Simulation summary

europium hexaboride (EuB6) [No. 221]; r2SCAN meta-GGA; magnetic moment: 6.87 μB/formula unit
NaLaTa2O7 [No. 119]; HSE06 hybrid DFT; magnetic moment: 0.00 μB/formula unit
(NO2)8(PBrF5)(PF6)7 [No. 38]; HSE06+D3; magnetic moment: 0.00 μB/formula unit
Ta2MnFe [No. 225]; r2SCAN meta-GGA (remark: other calculations of this phase find no net moment); magnetic moment: 1.05 μB/formula unit
Ge2Nb9S6 [P-62m]; r2SCAN meta-GGA; magnetic moment: 0.00 μB/formula unit
Sr4La3Pd17 [No. 215]; r2SCAN meta-GGA; magnetic moment: 0.00 μB/formula unit
SrMg8Pt [No. 83]; r2SCAN meta-GGA; magnetic moment: 0.00 μB/formula unit
Li3Hg3Nb2O4 [No. 164]; r2SCAN meta-GGA; magnetic moment: 0.00 μB/formula unit
Na4FeO3 [No. 9]; revTPSS (remark: other calculations of this phase find no net moment); magnetic moment: 4.0 μB/formula unit
KVRe2O8 [P-3m1]; r2SCAN meta-GGA (remark: another spin order may be lower); magnetic moment: 3.85 μB/formula unit
Zn2NiRe2TeO14 [P-31c]; r2SCAN+rVV10; magnetic moment: 0.00 μB/formula unit
Cr3WSb8 [No. 89]; HSE06 hybrid DFT (remark: another spin order may be lower); magnetic moment: 10.54 μB/formula unit
Th2Zr3Ge4 [P21/c]; r2SCAN meta-GGA; magnetic moment: 0.00 μB/formula unit
Ga2GeO4F2 [No. 62]; HSE06 hybrid DFT; magnetic moment: 0.00 μB/formula unit
Cs2RbLi2Te2 [No. 129]; r2SCAN+rVV10; magnetic moment: 0.00 μB/formula unit
In2TeS [No. 187]; r2SCAN+rVV10; magnetic moment: 0.00 μB/formula unit
NaRhSi2O6 [No. 15]; r2SCAN+rVV10; magnetic moment: 0.00 μB/formula unit
BaMn(SeO4)2 [R-3]; r2SCAN+U; magnetic moment: 5.00 μB/formula unit
Ac7Rh5 [Cmcm]; r2SCAN meta-GGA; magnetic moment: 0.00 μB/formula unit
NaSbSe2 [No. 166]; r2SCAN meta-GGA; magnetic moment: 0.00 μB/formula unit
Ca2Cu3O5 [No. 65]; r2SCAN+U; magnetic moment: 0.00 μB/formula unit
IrSi4O10 [No. 130]; vdW-DF2 (remark: another spin order may be lower); magnetic moment: 3.0 μB/formula unit
MoTlOCl4 [C2]; r2SCAN+rVV10 (remark: another spin order may be lower); magnetic moment: 1.00 μB/formula unit
Na2Li2NpO5 [Cm]; HSE12s (remark: another spin order may be lower); magnetic moment: 1.0 μB/formula unit
SrV3NSe4 [No. 2]; r2SCAN meta-GGA; magnetic moment: 0.00 μB/formula unit
La8NTe3S3 [No. 166]; r2SCAN+rVV10; magnetic moment: 0.85 μB/formula unit
UCoAs2 [No. 129]; r2SCAN meta-GGA; magnetic moment: 0.58 μB/formula unit
WSi [P213]; r2SCAN meta-GGA; magnetic moment: 0.00 μB/formula unit
K2Mn2CrO6 [No. 5]; r2SCAN+U; magnetic moment: 2.00 μB/formula unit
FeRh2In [P4/mmm]; HSE06 hybrid DFT (remark: other calculations of this phase find no net moment); magnetic moment: 5.13 μB/formula unit
CuPdVO6 [P42nm]; r2SCAN meta-GGA; magnetic moment: 0.00 μB/formula unit
Cs3Ta2As4O12Cl [No. 148]; r2SCAN meta-GGA; magnetic moment: 0.00 μB/formula unit